Calculations on Cd12Se9TeS2 (space group #8) with PET-OMat-S (machine-learned potential) yield a cell volume (48 atoms) of 1427 Å³ and a volume per atom of 29.73 Å³.
Calculations on Zn6TiO8 (space group #225) with PET-OMat-S (machine-learned potential) yield a unit cell volume (Z = 4) of 649.1 Å³.
With PBEsol, we obtain for NiAs-type CrTe (space group P63/mmc) a conventional cell volume (4 atoms) of 83.71 Å³.
Calculations on RaNb2O6 (space group #227) with r²SCAN yield a unit cell volume (72 atoms) of 1112 Å³.